First-principles data

| compound | symmetry | method | mean electron mass [electron masses] |
|---|---|---|---|
| C18H48Ge5 | #146 | r2SCAN+rVV10 | 0.89 |